DFT results

r2SCAN+rVV10 predicts that amorphous Ga41Sn38Zn21 oxide (remark: a learned potential made the glass) has a material density of 5.95 g cm⁻³.

r2SCAN+rVV10 gives BaCdSbF(101) (P4/nmm) (terminated by Ba over CdF) a calculated forbidden gap width at the crystal surface of 0.42 eV.